1. Fe2Pd3Cu (P4/mmm): DFT (r2SCAN) log moment slope with log volume 0.30, hydrostatic bulk modulus 174 GPa
2. TiV4Mo3 (P4/mmm, tetragonal): DFT (r2SCAN) log moment slope with log volume 9.03, hydrostatic bulk modulus 187 GPa
3. La2RhPt3Ge4 (P-4m2, tetragonal): DFT (r2SCAN) log moment slope with log volume 2.55, hydrostatic bulk modulus 138 GPa
4. Cs2MnSe2 (Ibam, orthorhombic): r²SCAN+rVV10 log moment slope with log volume 0.11, hydrostatic bulk modulus 22.2 GPa